DFT results

- rocksaline MgWN$_{2}$: r²SCAN+rVV10 ΔH$_{f}$ -1.14 eV/atom